With PBEsol, we obtain for NdNi₄Cu [Cmmm, orthorhombic] (-1.5% biaxial strain in the (001) plane) (remark: doubtful: the cells may be in different spin or electronic states, so their differences needn't come from the stated change) a d$_{min}$(Nd–first shell) of 2.719 Å.